DFT results

1. MoSn3S6Se2 (No. 12): PBEsol unit cell volume (24 atoms) 561.0 Å³
2. gadolinium scandium sulfide (GdScS3) (No. 62): r2SCAN cell volume V (Z = 4) 433.2 Å³, volume per atom 21.66 Å³
3. samarium nickel germanide (SmNi4Ge) (No. 65): PBE cell volume 173.3 Å³, number of atoms in the cell 12, volume per atom 14.44 Å³
4. EuB2C2 (P42/mmc): PBE+U unit cell volume 117.9 Å³, number of formula units Z 2
5. RbIn2IBr2 (No. 139): r2SCAN+SOC unit cell volume (12 atoms) 495.3 Å³
6. cubic GeTe: r2SCAN+rVV10 unit cell volume 209.2 Å³, number of atoms in the cell 8
7. Zr3O (R-3c): r2SCAN volume of the conventional unit cell (hexagonal axes) 431.0 Å³, number of atoms in the cell 24
8. strontium scandium hafnium nitride (SrScHf2N4) (No. 166): r2SCAN volume of the unit cell (hexagonal axes, Z = 3) 306.7 Å³